Calculations on Cu2GeTe4 [I-42m] with r²SCAN+rVV10 yield a ΔE_hull of 51 meV atom⁻¹, an E_coh of 3.24 eV per atom, a density of states at the Fermi level of 0.56 per eV per atom, an unrenormalised electronic heat capacity coefficient of 9.31 mJ/(mol K²), a mass density of 6.17 g/cm³ and a formation energy with SOC of -0.047 eV per atom.
With r2SCAN meta-GGA, we obtain for Sc4AuGa3 [Pmm2] a ΔE_hull of 17 meV atom⁻¹, an E_coh of 4.22 eV per atom, a density of states at the Fermi level of 0.64 per eV per atom, an unrenormalised electronic heat capacity coefficient of 12.08 mJ/(mol K²), a mass density of 6.16 g/cm³ and a formation energy with SOC of -0.724 eV per atom.
With r2SCAN meta-GGA, we obtain for Sc3VRu4 [R-3m] a ΔE_hull of 5 meV atom⁻¹, an E_coh of 5.79 eV per atom, a density of states at the Fermi level of 0.48 per eV per atom, an unrenormalised electronic heat capacity coefficient of 9.12 mJ/(mol K²) and a mass density of 7.93 g/cm³.
Calculations on HfRhIrGa [I-4m2] with r2SCAN meta-GGA yield a ΔE_hull of 0.0 meV atom⁻¹, an E_coh of 6.38 eV per atom, a density of states at the Fermi level of 0.21 per eV per atom, an unrenormalised electronic heat capacity coefficient of 1.96 mJ/(mol K²), a mass density of 14.61 g/cm³ and a formation energy with SOC of -0.935 eV per atom.
Calculations on Ru4InSb12 [Im-3] with r2SCAN meta-GGA yield a ΔE_hull of 71 meV atom⁻¹, an E_coh of 3.58 eV per atom, a density of states at the Fermi level of 0.91 per eV per atom, an unrenormalised electronic heat capacity coefficient of 36.5 mJ/(mol K²), a mass density of 8.02 g/cm³ and a formation energy with SOC of -0.160 eV per atom.
With r2SCAN meta-GGA, we obtain for La2Pd4AuGa3 [P-4m2] a ΔE_hull of 43 meV atom⁻¹, an E_coh of 4.43 eV per atom, a density of states at the Fermi level of 0.59 per eV per atom, an unrenormalised electronic heat capacity coefficient of 13.8 mJ/(mol K²), a mass density of 9.26 g/cm³ and a formation energy with SOC of -0.814 eV per atom.
Calculations on MgIrPdGa [Pmmm] with r2SCAN meta-GGA yield a ΔE_hull of 0.0 meV atom⁻¹, an E_coh of 4.57 eV per atom, a density of states at the Fermi level of 0.28 per eV per atom, an unrenormalised electronic heat capacity coefficient of 2.64 mJ/(mol K²), a mass density of 11.32 g/cm³ and a formation energy with SOC of -0.608 eV per atom.
With r²SCAN+U, we obtain for Ce2U2O7 [Fd-3m] a ΔE_hull of 46 meV atom⁻¹, a density of states at the Fermi level of 0.017 per eV per atom, an unrenormalised electronic heat capacity coefficient of 0.4 mJ/(mol K²), a mass density of 8.33 g/cm³ and a DOS(E_F) (with SOC) of 0.06 per eV per atom.